First-principles data

DFT (r2SCAN) gives Ba3Sr3AuIn2 [P-62m] a volume of 42.0 Å³ per atom.